formula	symmetry	theory	result
O6 Pb1 Sr4	R-3c	DFT (r2SCAN)	Vzz(Pb) -2.48 ×10²¹ V/m²; η of the EFG at Pb 0.00; Vzz(O) 6.87 ×10²¹ V/m²; η of the EFG at O 0.25; unsigned quadrupole coupling constant (QCC) of O 4.25 MHz; highest zero-field quadrupole resonance frequency of the O nuclei 1.26 MHz
H1 Se2 Sn1	Pm	r2SCAN+rVV10	Vzz(H) 1.42 ×10²¹ V/m²; η of the EFG at H 0.12; unsigned quadrupole coupling constant (QCC) of H 0.098 MHz; highest zero-field quadrupole resonance frequency of the H nuclei 0.077 MHz
Ba2Ga3Sn	Fmmm	DFT (r2SCAN)	Vzz(Sn) -11.0 ×10²¹ V/m²; η of the EFG at Sn 0.15
Rh1 Y3	Pnma	DFT (r2SCAN)	Vzz(Rh) 10.2 ×10²¹ V/m²; η of the EFG at Rh 0.48